First-principles data

r²SCAN+rVV10 predicts that La<sub>5</sub>SrTe<sub>8</sub> (I-4) has a Sr 4d contribution to N(E<sub>F</sub>) in states per eV per Sr atom of 0.24, a La 5d contribution to N(E<sub>F</sub>) in states per eV per La atom of 1.07, a La 4f contribution to N(E<sub>F</sub>) in states per eV per La atom of 0.34, a Te 5s contribution to N(E<sub>F</sub>) in states per eV per Te atom of 0.012 and a Te 5p contribution to N(E<sub>F</sub>) in states per eV per Te atom of 0.067.

r²SCAN gives Ca<sub>6</sub>In<sub>5</sub> (Immm) a Ca 3d contribution to N(E<sub>F</sub>) in states per eV per Ca atom of 0.34, an In 5s contribution to N(E<sub>F</sub>) in states per eV per In atom of 0.046 and an In 5p contribution to N(E<sub>F</sub>) in states per eV per In atom of 0.63.

r²SCAN predicts that Ge<sub>3</sub>PS<sub>4</sub>Sc<sub>8</sub> (R-3m) has a Sc 3d contribution to N(E<sub>F</sub>) in states per eV per Sc atom of 0.29, a Ge 4s contribution to N(E<sub>F</sub>) in states per eV per Ge atom of 0.001, a Ge 4p contribution to N(E<sub>F</sub>) in states per eV per Ge atom of 0.16, a P 3p contribution to N(E<sub>F</sub>) in states per eV per P atom of 0.046 and a S 3p contribution to N(E<sub>F</sub>) in states per eV per S atom of 0.045.

r²SCAN predicts that Li<sub>2</sub>Sb (P-62c) has a Sb 5s contribution to N(E<sub>F</sub>) in states per eV per Sb atom of 0.007 and a Sb 5p contribution to N(E<sub>F</sub>) in states per eV per Sb atom of 0.44.

r²SCAN gives IrRhSiZn (F-43m) a Rh 4d contribution to N(E<sub>F</sub>) in states per eV per Rh atom of 0.65, an Ir 5d contribution to N(E<sub>F</sub>) in states per eV per Ir atom of 0.47, a Zn 3d contribution to N(E<sub>F</sub>) in states per eV per Zn atom of 0.006 and a Si 3p contribution to N(E<sub>F</sub>) in states per eV per Si atom of 0.22.

r²SCAN predicts that CrRhPt (C2/m) has a Cr 3d contribution to N(E<sub>F</sub>) in states per eV per Cr atom of 0.58, a Rh 4d contribution to N(E<sub>F</sub>) in states per eV per Rh atom of 0.73 and a Pt 5d contribution to N(E<sub>F</sub>) in states per eV per Pt atom of 0.39.

r²SCAN predicts that Pd7Cu4Au (P-3m1) has a Pd 4d contribution to N(E<sub>F</sub>) in states per eV per Pd atom of 0.79, a Cu 3d contribution to N(E<sub>F</sub>) in states per eV per Cu atom of 0.36 and an Au 5d contribution to N(E<sub>F</sub>) in states per eV per Au atom of 0.36.

r²SCAN gives BaS<sub>6</sub>Y<sub>4</sub> (Cmcm) a Ba 5d contribution to N(E<sub>F</sub>) in states per eV per Ba atom of 0.098, an Y 4d contribution to N(E<sub>F</sub>) in states per eV per Y atom of 0.67 and a S 3p contribution to N(E<sub>F</sub>) in states per eV per S atom of 0.064.

r²SCAN gives MgRh<sub>3</sub>Sn<sub>2</sub> (Cmmm) a Rh 4d contribution to N(E<sub>F</sub>) in states per eV per Rh atom of 0.36, a Sn 5s contribution to N(E<sub>F</sub>) in states per eV per Sn atom of 0.050 and a Sn 5p contribution to N(E<sub>F</sub>) in states per eV per Sn atom of 0.19.

r²SCAN predicts that MgZn2-type CdCu<sub>2</sub> has a Cu 3d contribution to N(E<sub>F</sub>) in states per eV per Cu atom of 0.097 and a Cd 4d contribution to N(E<sub>F</sub>) in states per eV per Cd atom of 0.007.

r²SCAN gives PdRh<sub>6</sub>V (P4/mmm) a V 3d contribution to N(E<sub>F</sub>) in states per eV per V atom of 0.65, a Rh 4d contribution to N(E<sub>F</sub>) in states per eV per Rh atom of 0.92 and a Pd 4d contribution to N(E<sub>F</sub>) in states per eV per Pd atom of 0.76.

r²SCAN predicts that Bi<sub>2</sub>MnO<sub>8</sub>Rh (Cmmm) has a Bi 6s contribution to N(E<sub>F</sub>) in states per eV per Bi atom of 0.20, a Bi 6p contribution to N(E<sub>F</sub>) in states per eV per Bi atom of 0.017, a Mn 3d contribution to N(E<sub>F</sub>) in states per eV per Mn atom of 0.45, a Rh 4d contribution to N(E<sub>F</sub>) in states per eV per Rh atom of 0.36 and an O 2p contribution to N(E<sub>F</sub>) in states per eV per O atom of 0.14.